Computed values

| compound | symmetry | theory | result |
|---|---|---|---|
| A15 V3Si | Pm-3n | PBE | unit cell volume 104.7 Å³; number of formula units Z 2 |
| KAgC2N2 | R-3m | PET-OMAD-S (machine-learned potential) | unit cell volume (hexagonal axes) 424.1 Å³; number of atoms in the cell 18 |